Simulation summary

In2Te2S [Imm2, #44] was studied in HSE06 hybrid DFT, where its ion-clamped dielectric constant equals 7.41, its RI equals 2.72, its optical birefringence equals 0.196, its normal-incidence reflectance below the band gap equals 0.214 and its αe equals 26.6 Å³ per formula unit. Within r2SCAN and r2SCAN+rVV10, Cs2SiSe4 [C2/m, #12] is found to have an ion-clamped dielectric constant of 4.07, an ionic dielectric constant of 2.40, a RI of 2.02, an optical birefringence of 0.236, a normal-incidence reflectance below the band gap of 0.114 and an αe of 29.5 Å³ per formula unit.